Calculated properties

When Ga1 In1 O4 Zn1 (P2₁/m) is calculated with HSE06, the volume of the unit cell (14 atoms) is 164.4 Å³.
When Ga2NAs (P3m1) is calculated with PBEsol, the volume of the unit cell is 66.41 Å³ and the number of formula units Z is 1.
When tetrahedrite Cu₁₂Sb₄S₁₃ is calculated with r2SCAN-L, the volume of the unit cell is 1108 Å³ and the number of atoms in the cell is 58.
We ran r2SCAN+D3(BJ)-ATM+SOC on Ga1 La2 N3 (C2/c) and found that its volume of the unit cell (Z = 8) is 741.2 Å³.
We ran PBEsol on vacancy-ordered double perovskite K₂TiCl₆ and found that its volume of the unit cell (Z = 4) is 916.8 Å³.
When Li1 Se2 Y1 (R3̄m) is calculated with r2SCAN, the volume of the unit cell (hexagonal axes) is 278.4 Å³ and the number of atoms in the cell is 12.
When FeCo2ZnC (C2/m) is calculated with r2SCAN, the volume of the unit cell (10 atoms) is 108.5 Å³.
When Ca6Se3TeS2 (C2/m) is calculated with PET-OMAD-S (machine-learned potential), the volume of the unit cell (Z = 2) is 605.7 Å³ and the volume per atom is 25.24 Å³.
We ran PBEsol on Mg2Au3Cu (Cmmm) and found that its volume of the unit cell is 386.6 Å³ and its number of atoms in the cell is 24.
When Al2 As5 Ga4 Sb1 (P3m1) is calculated with GFN1-xTB (tight binding), the volume of the unit cell is 288.7 Å³ and the number of atoms in the cell is 12.
We ran r2SCAN on AlCu (Pmmn) and found that its volume of the unit cell is 52.77 Å³ and its number of formula units Z is 2.
We ran r2SCAN on P4 Si1 Zn4 (P4̄m2) and found that its volume of the unit cell (Z = 4) is 663.1 Å³ and its volume per atom is 18.42 Å³.
When Be3 Co2 Ni3 W4 (Amm2) is calculated with r2SCAN, the volume of the unit cell (Z = 2) is 273.4 Å³.
When Ge1 Na2 O6 Te1 (R3) is calculated with r2SCAN, the volume of the unit cell (hexagonal axes, Z = 3) is 359.1 Å³.
We ran HISS+SOC on Ag1 La1 Se1 Sr1 Te2 (Cmcm) and found that its volume of the unit cell is 741.8 Å³ and its number of atoms in the cell is 24.
We ran PBEsol on L12 ZrAl₃ and found that its volume of the unit cell is 67.46 Å³ and its number of formula units Z is 1.
When Hg1 Rb2 Si1 Te4 (I4̄2m) is calculated with HSE06, the volume of the unit cell (Z = 2) is 582.6 Å³.
We ran SevenNet-l3i5 (machine-learned potential) on Ge1 S4 Sb2 (I4̄m2) and found that its volume of the unit cell is 332.6 Å³, its number of atoms in the cell is 14 and its volume per atom is 23.75 Å³.
When Co1 Cu1 F7 Rb1 (Imma) is calculated with r2SCAN+U, the volume of the unit cell (40 atoms) is 575.6 Å³.
When ordered Hf₀.₂₅Zr₀.₇₅Se₂ (Pmmm) is calculated with PBE, the volume of the unit cell (12 atoms) is 283.1 Å³ and the volume per atom is 23.59 Å³.
When Li2 Mg1 Sn1 (Fm3̄m) is calculated with PBE, the volume of the unit cell is 298.2 Å³, the number of atoms in the cell is 16 and the volume per atom is 18.64 Å³.
When C4 La1 Nb4 (I4/m) is calculated with r2SCAN, the volume of the unit cell is 257.6 Å³ and the number of formula units Z is 2.
We ran PBEsol on Sb2AlP2As (P-3m1) and found that its volume of the unit cell (Z = 1) is 122.3 Å³ and its volume per atom is 20.39 Å³.
When Ba2 Mg1 O6 Po1 (Fm3̄m) is calculated with r2SCAN, the volume of the unit cell (Z = 4) is 570.8 Å³.